First-principles data

Cs2ZnBr4 (cesium tetrabromozincate) (Pnma), (010) surface, terminated by Br over Cs2ZnBr2; r2SCAN+rVV10; filled surface states above valence top 0.18 eV; tensile surface stress averaged over directions -0.1 N/m
Cd2P2O7 (cadmium pyrophosphate) (P-1), (011) surface, terminated by a half-occupied layer of O over Cd; r²SCAN; filled surface states above valence top 0.23 eV; tensile surface stress averaged over directions 1.4 N/m
SrCaMn2O6 (110) surface (Pmc2_1), terminated by O over a half-occupied layer of Mn and O; r2SCAN+U; filled surface states above valence top 0.16 eV; tensile surface stress averaged over directions -0.8 N/m
La3Si6N11 (110) surface (P4bm), terminated by a half-occupied layer of La over 2 N; r²SCAN; filled surface states above valence top 0.41 eV; empty surface states below conduction bottom 1.53 eV; tensile surface stress averaged over directions -0.6 N/m